We ran LDA on the (111) surface plane of cesium tin chloride (Cs2SnCl6) in Fm-3m, No. 225 (11.5 Å slab) and found that its surface electron affinity is 4.37 eV.
When tetragonal GeS2 in I-42d, No. 122 is calculated with PBEsol, the density is 3.238 g/cm³, the mean distance to the nearest neighbour is 2.229 Å, the lattice constant a is 5.580 Å, the lattice constant c is 9.009 Å and the mean distance from the S site to its 2 nearest neighbours is 2.229 Å. As measured, it has a = 5.48, c = 9.14 Å (II). As measured, GeS2 (orthorhombic, Fdd2) has a density of 2.94 g/cm³ (single crystal).
When ZnGeN2 in R-3m, No. 166 is calculated with PET-OMAD-S (machine-learned potential), the energy of formation is 0.04 eV per atom.
When wurtzite ZnTe in P63mc is calculated with PW91 (remark: doubtful: it includes the strain energy of another functional's geometry), the energy relative to the zinc blende structure is 6.87 meV/atom.
We ran r²SCAN on NbO(PO4) in Cc and found that its hydrostatic piezoelectric coefficient is 9.1 pC/N, its largest piezoelectric shear coefficient is 20.5 pC/N and its largest coupling of a shear thickness vibration is 17.4 %.
When Bi2Ge2O7 in P-1, No. 2 is calculated with r²SCAN, the volume is 14.7 Å³ per atom.
We ran r²SCAN on calcium zinc nitride (CaZn2N2) in P-3m1, No. 164 and found that its mean electron mass is 0.17 electron masses.
When intermetallic Pd3AuInSn in P3m1, No. 156 is calculated with MACE-MPA-0 (machine-learned potential) (remark: without LO-TO splitting), the top optical phonon is 156 cm⁻¹.
We ran r2SCAN, of the electrons alone on AgScS2 in R-3m and found that its refractive index is 2.816 and its birefringence is 0.128.
We ran r2SCAN+U on CoPO4 in Cmcm and found that its density is 4.01 g/cm³ and its energy above competing phases is 7 meV/atom.
We ran r²SCAN on intermetallic CaLaPd6 in P4/mmm, No. 123 and found that its net moment is 0.00 μB per atom.
We ran PBE on lanthanum chromium germanide (LaCrGe3) in P63/mmc, No. 194 and found that its density is 7.05 g/cm³, its energy above competing phases is -6 meV/atom, its cohesive energy is 4.36 eV/atom and its states at Fermi level is 0.44 per eV per atom.
We ran PBEsol on InBN2 in P-4m2, No. 115 (+0.5% (001) biaxial strain) and found that its calculated band gap is 0.79 eV.
When intermetallic Gd4ZnAl in Pmc21, No. 26 is calculated with PBE, the density is 7.43 g/cm³, the energy above competing phases is 13 meV/atom, the cohesive energy is 3.46 eV/atom and the states at Fermi level is 1.17 per eV per atom.
We ran PBE on thallium chromium sulfide (TlCrS2) in R-3m, No. 166 and found that its largest atomic moment is 2.75 μB, its magnetisation is 0.42 T, its size of the spin polarisation at Fermi level is 93 % and its lead of parallel spins over the best other order is 4 meV per magnetic atom. Measurements on TlCrS2 (phase not stated) find a saturation moment per atom of 0.497 μB (powder, 3 K).
When BiAsO4 in P4/nbm, No. 125 is calculated with r²SCAN, the energy of formation is -1.39 eV per atom. In the lab, BiAsO4 (phase not stated) shows a formation enthalpy of -795.21 kJ/mol (298.15 K).
When Li6BeGeSi in P-6m2, No. 187 is calculated with r²SCAN, the net moment is 0.00 μB per atom.
When iron titanium vanadium oxide (FeTi2VO7) in P-1, No. 2 is calculated with r2SCAN+U, the density is 4.54 g/cm³ and the energy above competing phases is 26 meV/atom.
We ran PBE+D3(BJ) on CdCl2-type CdBr2 in R-3m (+3% uniaxial strain along [11-20]) and found that its energy relative to the unstrained cell is 2.683 meV/atom and its uniaxial stress, positive in tension is 1.034 GPa.
We ran PBEsol on Li3Ga2AlSO5 in P1, No. 1 and found that its density is 4.226 g/cm³, its mean distance to the nearest neighbour is 1.980 Å, its lattice constant a is 5.116 Å, its lattice constant b is 5.200 Å, its lattice constant c is 5.229 Å and its mean distance from O to its 6 nearest neighbours is 2.122 Å.
When intermetallic LiFePd2 in Fm-3m, No. 225 (double counting: fixed, kelvin: 600) is calculated with PBEsol+DMFT at 600 K with a fixed double counting, paramagnetic, the paramagnet's gap by DMFT is 0.0 eV, the paramagnet's largest lasting local moment along one axis by DMFT is 3.0 μB and the largest instantaneous local moment along one axis by DMFT is 3.06 μB.
We ran PBE on thallium iron chloride (TlFeCl4) in Ama2, No. 40 and found that its energy of formation is -0.96 eV per atom.
We ran r²SCAN on U3As2P in P-3m1, No. 164 and found that its density is 10.06 g/cm³, its energy above competing phases is 5 meV/atom, its cohesive energy is 5.50 eV/atom and its states at Fermi level is 0.43 per eV per atom.
We ran HSE06 on Na3Cu3O2Te in R-3m, No. 166 and found that its calculated least direct gap is 1.51 eV.